Task: estimate the r2SCAN+rVV10 result for the (0001) surface of skutterudite Sn3Ir2Se3 (space group R-3).
Answer: surface energy 1.19 J/m2